Simulation summary

| crystal | space group | theory | remark | result |
|---|---|---|---|---|
| Al3Te2S | P-3m1 | DFT (PBEsol) | - | cell volume V (Z = 1) 129.5 Å³ |
| Ba2LaRuO6 | R-3 | MACE-MPA-0 (machine-learned potential) | not the ground state | cell volume V (hexagonal axes) 483.6 Å³; number of formula units Z 3; volume per atom 16.12 Å³ |
| rock-salt BaS | Fm-3m | DFT (PBEsol) | - | cell volume V 253.8 Å³; number of formula units Z 4 |
| Nb5Si3B | P63/mcm | DFT (PBE) | - | cell volume V 268.2 Å³; number of atoms in the cell 18 |
| IrSi | P63/mmc | optB88-vdW | - | cell volume V (4 atoms) 62.11 Å³; volume per atom 15.53 Å³ |
| LiTl2GaF6 | P-3m1 | SevenNet-l3i5 (machine-learned potential) | - | cell volume V 161.5 Å³; number of atoms in the cell 10 |
| Mg2TlAlI8 | Cmmm | DFT (PBEsol) | - | cell volume V 880.2 Å³; number of formula units Z 2 |
| half-Heusler TiPdGe | - | optB88-vdW | - | cell volume V (Z = 4) 211.8 Å³ |
| Ag2MnSiO4 | Pmn21 | PBE+U | - | cell volume V (Z = 2) 224.0 Å³; volume per atom 14.00 Å³ |
| SrMgZn2Al2 | P-3m1 | WC | - | cell volume V (Z = 1) 125.6 Å³; volume per atom 20.94 Å³ |
| Hf2SnSe6 | P-3m1 | DFT-LDA | - | cell volume V (9 atoms) 214.4 Å³ |
| Li3CuBr3Cl | P3m1 | r2SCAN+rVV10 | - | cell volume V 181.7 Å³; number of formula units Z 1; volume per atom 22.71 Å³ |
| WRe2I9 | P21/m | r2SCAN+rVV10 | - | cell volume V 866.9 Å³; number of formula units Z 2 |
| NbOF3 | Immm | r2SCAN+rVV10 | - | cell volume V 126.2 Å³; number of formula units Z 2 |
| rock-salt AgI | - | SCAN | - | cell volume V 227.1 Å³; number of atoms in the cell 8; volume per atom 28.39 Å³ |
| Ta3NbV6Al2 | R3m | BEEF-vdW | - | cell volume V (hexagonal axes) 551.2 Å³; number of formula units Z 3 |
| KTlI2 | C2/m | DFT (PBEsol) | doubtful: it relaxed to a cell whose proportions differ from the given one's by over 8% | cell volume V (Z = 2) 337.5 Å³ |
| TaTiW3 | I4mm | r2SCAN meta-GGA | - | cell volume V (10 atoms) 162.5 Å³ |
| SrY5Se6 | C2/m | r2SCAN+rVV10 | - | cell volume V 586.8 Å³; number of formula units Z 2 |
| RuCo3Ni2Cu2 | P-1 | DFT (PBEsol) | - | cell volume V (8 atoms) 88.19 Å³ |
| MgLi2SiS4 | I-42m | PET-MAD-S 1.6 (machine-learned potential) | - | cell volume V 319.7 Å³; number of formula units Z 2 |
| SrPdZn | P-6m2 | AM05 | - | cell volume V (3 atoms) 70.22 Å³ |
| trigonal LiNbO3 | - | PET-MAD-S 1.6+D3(BJ) (machine-learned potential) | - | cell volume V (hexagonal axes) 311.0 Å³; number of formula units Z 6; volume per atom 10.37 Å³ |
| Li2CaZnSb2 | P-4m2 | r2SCAN meta-GGA | - | cell volume V 154.5 Å³; number of atoms in the cell 6 |